{"compound": "HfNiAu", "space_group": "Pnma", "method": "DFT (r2SCAN)", "net moment per formula unit [μB]": 0.00}